Computed values

- HfZrTi2N4 (hafnium zirconium titanium nitride) (No. 160), at 6 GPa: MACE-MPA-0 (machine-learned potential) mean atomic volume 10.6 Å³ per atom
- Ag1 Al1 Se3 Si1 Te1 (No. 1): r²SCAN mean atomic volume 26.4 Å³ per atom
- Sr2AgAuO4 (strontium silver gold oxide) (No. 12): LDA mean atomic volume 14.8 Å³ per atom
- ScPdCuNi3 intermetallic (No. 160): r²SCAN mean atomic volume 12.8 Å³ per atom